Hf1 Se6 Zr2 in No. 164 was studied in PBEsol, where its cell volume V equals 203.7 Å³, its number of formula units Z equals 1 and its volume per atom equals 22.63 Å³.